Simulation summary

1. CoNi2Pd in P4/mmm, +1% biaxial strain in the (001) plane: PBEsol+DMFT maximum long-time d-shell magnetic moment in the paramagnetic phase 1.393 Bohr magnetons, max. instantaneous d moment 1.800 Bohr magnetons, quasiparticle mass enhancement 1/Z 3.043
2. CrMn2Pt in Fm-3m: PBEsol+DMFT maximum long-time d-shell magnetic moment in the paramagnetic phase 4.245 Bohr magnetons, max. instantaneous d moment 4.350 Bohr magnetons
3. Co4NiAu in P4/mmm: PBEsol+DMFT maximum long-time d-shell magnetic moment in the paramagnetic phase 1.028 Bohr magnetons, max. instantaneous d moment 1.685 Bohr magnetons, quasiparticle mass enhancement 1/Z 2.816
4. Mn2CoGe in F-43m, uniaxial [001] strain of +1.5%: PBEsol+DMFT maximum long-time d-shell magnetic moment in the paramagnetic phase 3.320 Bohr magnetons, max. instantaneous d moment 3.525 Bohr magnetons
5. CrFePt6 in P4/mmm, (1,1) superlattice: PBEsol+DMFT maximum long-time d-shell magnetic moment in the paramagnetic phase 3.401 Bohr magnetons, max. instantaneous d moment 3.674 Bohr magnetons
6. Fe3Co3Pt2 in Fmmm: PBEsol+DMFT maximum long-time d-shell magnetic moment in the paramagnetic phase 2.255 Bohr magnetons, max. instantaneous d moment 2.627 Bohr magnetons
7. TiMnCoGa in F-43m, ε_biax = -0.8% in the (001) plane: PBEsol+DMFT maximum long-time d-shell magnetic moment in the paramagnetic phase 1.188 Bohr magnetons, max. instantaneous d moment 2.135 Bohr magnetons, quasiparticle mass enhancement 1/Z 1.911
8. HfMoC in Fmmm: PBEsol+DMFT maximum long-time d-shell magnetic moment in the paramagnetic phase 0.106 Bohr magnetons, max. instantaneous d moment 1.728 Bohr magnetons, quasiparticle mass enhancement 1/Z 1.061
9. Pd7Ga in Fm-3m, using the Pd7Sn cell parameters: PBEsol+DMFT maximum long-time d-shell magnetic moment in the paramagnetic phase 0.093 Bohr magnetons, max. instantaneous d moment 0.720 Bohr magnetons, quasiparticle mass enhancement 1/Z 1.190
10. Sr3RuO6 in C2/m: PBEsol+DMFT maximum long-time d-shell magnetic moment in the paramagnetic phase 1.469 Bohr magnetons, max. instantaneous d moment 2.118 Bohr magnetons, quasiparticle mass enhancement 1/Z 2.369
11. CaCoFeGe2 in I-4m2: PBEsol+DMFT maximum long-time d-shell magnetic moment in the paramagnetic phase 0.528 Bohr magnetons, max. instantaneous d moment 1.806 Bohr magnetons, quasiparticle mass enhancement 1/Z 1.511
12. TiAl2 in Cmcm: PBEsol+DMFT maximum long-time d-shell magnetic moment in the paramagnetic phase 0.214 Bohr magnetons, max. instantaneous d moment 1.667 Bohr magnetons, quasiparticle mass enhancement 1/Z 1.170